1. AgBiOSe (P4/nmm): DFT-PBEsol (remark: doubtful) ε(0) 100.5
2. rhombohedral SrCaSeS (R3m, #160): r2SCAN and r2SCAN+rVV10 ε(0) 10.5
3. modified spinel Mg2SiO4: DFT-r2SCAN ε(0) 7.6; vs lab value: Mg2SiO4 (forsterite, Pnma): static permittivity = 6.5 (ceramic, at 1 MHz)
4. monoclinic Ac2NTeI (C2/m, #12): DFT-r2SCAN ε(0) 14.2
5. tetragonal InP (P42/mnm, #136): r2SCAN and r2SCAN+rVV10 ε(0) 11.5; vs lab value: InP (cubic, F-43m): static permittivity = 12.4
6. monoclinic IrAuS4 (P2/m, #10): DFT-PBEsol (remark: doubtful) ε(0) 18.5
7. beta-Ge3N4 (P63/m, #176): DFT-r2SCAN ε(0) 9.3; vs lab value: Ge3N4 (phase not stated): static permittivity = 6.5 (film)
8. KLiPdCl6 (P312), -2.4% biaxial strain in the (11-20) plane, other dimensions held: DFT-r2SCAN ε(0) 5.7
9. gamma-TeO2, ε_[100] = -1.2%, uniaxial: DFT-r2SCAN ε(0) 15.5; vs lab value: unstrained TeO2 (P41212): static permittivity = 23.44 (single crystal)
10. trigonal Ho2O2(CN2) (P-3m1, #164): DFT-r2SCAN ε(0) 10.8
11. tetragonal SrZrO3 (P4/mbm, #127): DFT-r2SCAN ε(0) 118.0; vs lab value: SrZrO3 (Pnma): static permittivity = 30 (ceramic, at 11 GHz)
12. orthorhombic Sr2Mn2O5 (Pbam, #55): r2SCAN, with HSE06's ε∞ ε(0) 15.6
13. triclinic BaGa2GeS6 (P1, #1): DFT-r2SCAN ε(0) 13.1
14. tetragonal Li3PO4 (I-42m, #121): DFT-r2SCAN ε(0) 5.4
15. Sn3GeSe4 (Pm): r2SCAN and r2SCAN+rVV10 ε(0) 28.6
16. monoclinic NaDyNiWO6 (P21, #4): r2SCAN+U and HSE06 ε(0) 15.5
17. monoclinic K3BAs2 (C2/c, #15): r2SCAN and r2SCAN+rVV10 ε(0) 8.2
18. chalcopyrite CdSiP2, (100)-plane biaxial strain: +1%: DFT-r2SCAN ε(0) 12.2
19. monoclinic NiV2O6 (P21/c, #14): r2SCAN, with HSE06's ε∞ ε(0) 24.9
20. orthorhombic Sr2ThS4 (Cmmm, #65): DFT-PBEsol ε(0) 10.5
21. rhombohedral Pb9(ClO4)2F16 (R-3, #148): r2SCAN and r2SCAN+rVV10 ε(0) 21.5
22. tetragonal Pb2HfO4 (P42/mbc, #135), lattice fixed to that of Sn2HfO4: DFT-r2SCAN ε(0) 15.8
23. monoclinic Sr5CaTe6 (C2/m, #12): r2SCAN and r2SCAN+rVV10 ε(0) 10.5
24. trigonal InSiO3 (P-31m, #162): DFT-r2SCAN ε(0) 8.1